Simulation summary

We ran r²SCAN on the (110) surface of Fe3GaAl2 [Pmmm] and found that its r2SCAN molecular adsorption energy of N2 is -0.16 eV.